{"formula": "AlHf₄ScN₂", "sg": "P-6m2, hexagonal", "xc": "MACE-MPA-0 (machine-learned potential)", "unit cell volume [Å³]": 132.3, "number of formula units Z": 1, "volume per atom [Å³]": 16.53}
{"formula": "HgPbS₂", "sg": "P3m1, trigonal", "xc": "r2SCAN+rVV10", "unit cell volume (Z = 1) [Å³]": 119.9}
{"formula": "Zn₂MgSTeSe", "sg": "C2, monoclinic", "xc": "PET-MAD-S 1.6 (machine-learned potential)", "unit cell volume [Å³]": 591.1, "number of formula units Z": 4}
{"formula": "rocksalt InN", "sg": "Fm-3m, cubic", "xc": "MS2", "unit cell volume [Å³]": 100.0, "number of atoms in the cell": 8, "volume per atom [Å³]": 12.51}
{"formula": "TiAlO3", "sg": "Pnma", "xc": "PBEsol", "unit cell volume [Å³]": 179.3, "number of atoms in the cell": 20}
{"formula": "Nb4SiC2P", "sg": "P-6m2", "xc": "PBEsol", "unit cell volume [Å³]": 108.0, "number of atoms in the cell": 8}
{"formula": "TiSHBr", "sg": "R3m, rhombohedral", "xc": "HSE06+D3", "unit cell volume (hexagonal axes, 12 atoms) [Å³]": 187.3, "volume per atom [Å³]": 15.61}
{"formula": "type-II clathrate Na₃Si₁₇", "xc": "BLYP", "unit cell volume [Å³]": 3368, "number of formula units Z": 8}
{"formula": "TaCo2", "sg": "Cmmm", "xc": "HSE06", "unit cell volume [Å³]": 147.6, "number of atoms in the cell": 12}
{"formula": "NiZr₂S₄", "sg": "Cm, monoclinic", "xc": "MACE-MPA-0+D3(BJ) (machine-learned potential)", "unit cell volume [Å³]": 261.6, "number of formula units Z": 2}
{"formula": "MgSeO4", "sg": "I-4", "xc": "MS0", "unit cell volume (Z = 2) [Å³]": 222.6}
{"formula": "CdAgNaGeO₄", "sg": "I-4, tetragonal", "xc": "PBEsol", "unit cell volume [Å³]": 232.9, "number of atoms in the cell": 16}
{"formula": "CdNaRbF₆", "sg": "P312, trigonal", "xc": "PBEsol", "unit cell volume (Z = 1) [Å³]": 171.4}
{"formula": "LaS", "sg": "Immm", "xc": "SevenNet-l3i5 (machine-learned potential)", "unit cell volume (Z = 2) [Å³]": 101.6}
{"formula": "Hf3N4", "sg": "I-43d", "xc": "r2SCAN", "unit cell volume [Å³]": 427.6, "number of atoms in the cell": 28}
{"formula": "CaBN", "sg": "Cmcm, orthorhombic", "xc": "r2SCAN", "unit cell volume (Z = 4) [Å³]": 150.6}
{"formula": "CdZnSe2", "sg": "P-4m2", "xc": "MACE-MPA-0 (machine-learned potential)", "unit cell volume [Å³]": 107.2, "number of atoms in the cell": 4}
{"formula": "Ru₂Si", "sg": "C2/m, monoclinic", "xc": "r2SCAN", "unit cell volume (12 atoms) [Å³]": 155.3}
{"formula": "V₂MoTaC₂", "sg": "Pm, monoclinic", "xc": "PET-OMat-S (machine-learned potential)", "unit cell volume [Å³]": 72.72, "number of atoms in the cell": 6, "volume per atom [Å³]": 12.12}
{"formula": "Ti₂Pd₃Mg₂O₁₂", "sg": "P-1, triclinic", "xc": "r2SCANh", "unit cell volume [Å³]": 208.2, "number of formula units Z": 1}
{"formula": "AlIrZr", "sg": "P6₃/mmc, hexagonal", "xc": "SCAN+rVV10", "unit cell volume (Z = 2) [Å³]": 101.9, "volume per atom [Å³]": 16.99}
{"formula": "NiMo₂Ti₃", "sg": "P4/mmm, tetragonal", "xc": "LDA", "unit cell volume [Å³]": 85.29, "number of formula units Z": 1}
{"formula": "Li2TaPO6", "sg": "R-3", "xc": "PBE", "unit cell volume (hexagonal axes, 30 atoms) [Å³]": 273.6}
{"formula": "Si₂N₂O", "sg": "Cmc2₁, orthorhombic", "xc": "r2SCAN", "unit cell volume (20 atoms) [Å³]": 237.3}